Fe3IrPt6 (space group #11) by DFT-r2SCAN -> size of the spin moment per iridium atom with spin-orbit interaction included 0.63 μ_B, size of the spin moment per platinum atom with spin-orbit interaction included 0.40 μ_B, total spin magnetization with SOC 12.67 μB per formula unit